Simulation summary

1. trigonal thallium pyrovanadate (Tl4V2O7) in P3̄m1, No. 164: PBEsol, harmonic ratio of upper to lower edge frequency of the lowest phonon band gap (PBEsol, 1 if no gap) 1.22, zero-point vibrational energy calculated with PBEsol 51.4 meV per atom, PBEsol vibrational entropy S_vib at 298 K 458 J/(mol K), constant-volume heat capacity at 298 K (PBEsol, harmonic approximation) 265 J/(mol K)
2. hexagonal Ta-Be-Sn compound Ta₆BeSn₂ in P6̄2m, No. 189, element: Sn: PBEsol, harmonic ratio of upper to lower edge frequency of the lowest phonon band gap (PBEsol, 1 if no gap) 1.05, zero-point vibrational energy calculated with PBEsol 34.8 meV per atom, PBEsol vibrational entropy S_vib at 298 K 304.2 J/(mol K), Sn-projected mean phonon frequency from PBEsol 154 cm⁻¹, PBEsol average force constant of tin 179 N/m, single-axis r.m.s. vibration amplitude of tin at 0 K calculated with the PBEsol functional 0.0325 angstrom
3. cubic cesium lanthanum rhenium oxide Cs₂LaReO₆ in Fm3̄m, No. 225: PBEsol, harmonic ratio of upper to lower edge frequency of the lowest phonon band gap (PBEsol, 1 if no gap) 1.17, zero-point vibrational energy calculated with PBEsol 51.7 meV per atom, PBEsol vibrational entropy S_vib at 298 K 270 J/(mol K), constant-volume heat capacity at 298 K (PBEsol, harmonic approximation) 208 J/(mol K)
4. ThPO3F3 in Cc: PBEsol, harmonic ratio of upper to lower edge frequency of the lowest phonon band gap (PBEsol, 1 if no gap) 1.03, zero-point vibrational energy calculated with PBEsol 70.2 meV per atom, PBEsol vibrational entropy S_vib at 298 K 195.2 J/(mol K)